First-principles data

r2SCAN+D4 predicts that H₂IBrO₂ (P-1) has a ΔE vs. competing phases of 300 meV atom⁻¹.
r2SCAN+D4 gives N₂S₆O₄ (P1) a ΔE vs. competing phases of 290 meV atom⁻¹.
r2SCAN+U gives CoF₃ (C2/m) a ΔE vs. competing phases of 7 meV atom⁻¹.
r2SCAN+U predicts that Mn₂TiRuO₆ (R3) has a ΔE vs. competing phases of 45 meV atom⁻¹.
r2SCAN+rVV10 predicts that CsICl (I4/mmm) has a ΔE vs. competing phases of 16 meV atom⁻¹.
r2SCAN+D4 gives Hg3Sb2F12 (P-1) a ΔE vs. competing phases of 53 meV atom⁻¹.
r²SCAN predicts that PtSi2 (Fm-3m) has a ΔE vs. competing phases of 31 meV atom⁻¹ and a DOS(EF) of 0.25 per eV per atom.
r²SCAN gives Hf₃Zr₃IrAl₂ (P-62m) a ΔE vs. competing phases of 23 meV atom⁻¹ and a DOS(EF) of 1.02 per eV per atom.
r²SCAN predicts that Th₂Pd₂Sn (P4/mbm) has a ΔE vs. competing phases of -16 meV atom⁻¹.
r²SCAN predicts that Fe2IrH (P-3m1) has a ΔE vs. competing phases of 100 meV atom⁻¹ and a DOS(EF) of 0.33 per eV per atom.
r²SCAN predicts that Li3B2C4 (P-6m2) has a ΔE vs. competing phases of 86 meV atom⁻¹ and a DOS(EF) of 0.05 per eV per atom.
r2SCAN+rVV10 predicts that AgBiSe2 (P63mc) has a ΔE vs. competing phases of 12 meV atom⁻¹.
r²SCAN gives Na₂TiO₃ (C2/m) a ΔE vs. competing phases of 17 meV atom⁻¹.